DFT results

Zn3CdGa2N2O4 (space group P1), +1.5% uniaxial strain along [100]
functional: r²SCAN
electron effective mass: 0.16 m_0

In5GaP4As2 (space group Cm)
functional: MVS
electron effective mass: 0.12 m_0

LiGaAs2O7 (space group C2)
functional: r²SCAN
electron effective mass: 0.40 m_0

KBa2BiO5 (potassium barium bismuth oxide) (space group Immm), -0.5% biaxial strain in the (010) plane
functional: PBEsol
electron effective mass: 0.72 m_0

CsSeO4 (space group P-1)
functional: OFR2
remark: doubtful: it relaxed to a cell whose proportions differ from the given one's by over 8%
electron effective mass: 1.54 m_0

Ga4Si3GeO14 (space group R-3m)
functional: mBJ
electron effective mass: 0.38 m_0

Ca2MoO4 (calcium molybdenum oxide) (space group Pbca)
functional: r2SCAN+U
electron effective mass: 7.90 m_0

Ba2(BO3)I (space group P-3m1)
functional: r²SCAN
electron effective mass: 0.49 m_0

Rb2CeAcSe4 (rubidium cerium actinium selenide) (space group P2/m)
functional: r2SCAN+rVV10
electron effective mass: 24.00 m_0

MgCd2Zn3Se6 (magnesium cadmium zinc selenide) (space group P3m1)
functional: MN15-L
electron effective mass: 0.15 m_0

C18H16N4O2 (space group P-1)
functional: GLLB-SC
remark: doubtful
electron effective mass: 5.83 m_0

KPrTe2 (potassium praseodymium telluride) (space group R-3m)
functional: r2SCAN+rVV10
electron effective mass: 0.48 m_0

GdNi2O4 (gadolinium nickel oxide) (space group C2/c)
functional: r2SCAN+U
electron effective mass: 11.00 m_0

CsNaCdTe2 (cesium sodium cadmium telluride) (space group I-4m2)
functional: r2SCAN-L
electron effective mass: 0.21 m_0

K3SiBr7 (space group P4/mbm)
functional: PBEsol
electron effective mass: 0.84 m_0

K2Sr2TeO6 (space group C2/m)
functional: r²SCAN
electron effective mass: 0.53 m_0